First-principles data

| Crystal | Space group | Functional | Result |
|---|---|---|---|
| potassium azide (KN3) | R-3m, rhombohedral | r2SCAN | volume of the unit cell (hexagonal axes, 12 atoms) 243.1 Å³ |
| Rb2KIF6 | P-1 | r2SCAN | volume of the unit cell (10 atoms) 202.6 Å³ |
| rutile germanium dioxide | - | r2SCAN | volume of the unit cell (6 atoms) 56.04 Å³; volume per atom 9.340 Å³ |
| vanadium pentoxide (V2O5) | Pnma, orthorhombic | r2SCAN | volume of the unit cell (Z = 4) 355.8 Å³ |
| α-molybdenum disilicide | I4/mmm, tetragonal | PBEsol | volume of the unit cell 79.71 Å³; number of formula units Z 2 |
| C2NbW | R-3m, rhombohedral | SevenNet-0 (machine-learned potential) | volume of the unit cell (hexagonal axes, 12 atoms) 131.8 Å³ |
| O4PtTi | Imm2, orthorhombic | SCAN+rVV10 | volume of the unit cell (48 atoms) 508.6 Å³ |
| Li2RhGa2 | R-3m | r2SCAN | volume of the unit cell (hexagonal axes) 208.2 Å³; number of formula units Z 3; volume per atom 13.88 Å³ |
| AlInSb2 | R3m, rhombohedral | r²SCAN+rVV10 | volume of the unit cell (hexagonal axes) 381.7 Å³; number of formula units Z 3; volume per atom 31.81 Å³ |
| CsF7Pb2 | Cmmm, orthorhombic | r2SCAN | volume of the unit cell (Z = 2) 378.4 Å³; volume per atom 18.92 Å³ |
| HTT lanthanum cuprate | - | PET-OMat-S (machine-learned potential) | volume of the unit cell (Z = 2) 191.7 Å³ |
| Ni4Si | Cmmm, orthorhombic | r2SCAN | volume of the unit cell (20 atoms) 208.6 Å³ |
| Au8TaZr3 | Immm, orthorhombic | PBEsol | volume of the unit cell 423.7 Å³; number of atoms in the cell 24; volume per atom 17.65 Å³ |
| Sn2Pb6Se5Te3 | Pm | PET-OMat-S (machine-learned potential) | volume of the unit cell 506.9 Å³; number of atoms in the cell 16 |
| Pd5Tl3 | Pmma, orthorhombic | r2SCAN | volume of the unit cell 591.4 Å³; number of atoms in the cell 32; volume per atom 18.48 Å³ |
| In3P2Sb | Imm2, orthorhombic | PBEsol+D3(BJ) | volume of the unit cell 333.5 Å³; number of formula units Z 2 |
| Ca2ScNbO6 | P4/mmm | PBEsol | volume of the unit cell (Z = 1) 127.7 Å³ |
| C4H5N9Zn | P21/c, monoclinic | r²SCAN+rVV10 | volume of the unit cell 823.8 Å³; number of atoms in the cell 76; volume per atom 10.84 Å³ |
| BaO6Rb2Se2 | R-3m, rhombohedral | r²SCAN+rVV10 | volume of the unit cell (hexagonal axes) 884.7 Å³; number of atoms in the cell 33 |
| tricopper silicide (Cu3Si) | I4/mmm, tetragonal | r2SCAN | volume of the unit cell (8 atoms) 92.72 Å³ |
| HfO8Ta3 | Pmmm, orthorhombic | r2SCAN | volume of the unit cell 143.7 Å³; number of formula units Z 1 |
| HgNiO2 | P63/mmc, hexagonal | r²SCAN+rVV10 | volume of the unit cell 100.1 Å³; number of formula units Z 2 |
| Fe3Ta4V | Pmmm, orthorhombic | r2SCAN | volume of the unit cell (8 atoms) 116.7 Å³ |
| Li2O4SrTi | I-42m, tetragonal | sX-LDA | volume of the unit cell (Z = 2) 179.1 Å³; volume per atom 11.19 Å³ |